Computed values

r²SCAN predicts that Li12Ca2La2Te3 (space group R-3m) has a unit-cell volume (hexagonal axes) of 1472 Å³ and a number of atoms in the cell of 57.
HSE predicts that intermetallic AgAl (space group Pm-3m, no. 221) has a unit cell volume (Z = 1) of 33.61 Å³.
PBE+D3(BJ) predicts that BiSbSeTe2 (space group R3m, no. 160) has a conventional cell volume (hexagonal axes, Z = 3) of 460.2 Å³.
WC predicts that ordered Ga0.25Al0.75P0.5As0.5 (space group P-4m2, no. 115) has a unit-cell volume (8 atoms) of 173.7 Å³ and a volume per atom of 21.71 Å³.
r2SCAN+D4 predicts that disulfur dibromide (S2Br2) (space group I-4, no. 82) has a unit cell volume of 1113 Å³, a number of formula units Z of 8 and a volume per atom of 34.77 Å³.
r²SCAN predicts that intermetallic VMoNi12In2 (space group I4/mmm, no. 139) has a volume of the conventional unit cell of 381.5 Å³ and a number of formula units Z of 2.
r²SCAN predicts that ordered PbZnSe1.5Te0.5 (space group R3m, no. 160) has a volume of the unit cell (hexagonal axes, 24 atoms) of 755.7 Å³.
HSE gives intermetallic Ti3Mn (space group Immm, no. 71) a unit cell volume (Z = 2) of 120.6 Å³.
GGA-PBEsol predicts that chalcopyrite ZnSiP2 (space group I-42d) has a unit cell volume of 298.8 Å³ and a number of formula units Z of 4.
r²SCAN gives magnesium copper gold fluoride (Mg2CuAuF6) (space group Fm-3m, no. 225) a unit cell volume (40 atoms) of 469.2 Å³.
r²SCAN predicts that Aurivillius-phase strontium bismuth tantalate (space group Cmc21, no. 36) has a cell volume V of 775.6 Å³ and a number of atoms in the cell of 56.
GGA-PBE predicts that InAl2 (space group P-3m1) has a volume of the conventional unit cell of 61.22 Å³ and a number of formula units Z of 1.